Pm-3m LaB6(111) on I4/m Ba2CaWO6(101) / r²SCAN+rVV10 (remark: this method failed a lab check: work of separation) / work of separation W_sep 1.21 J/m2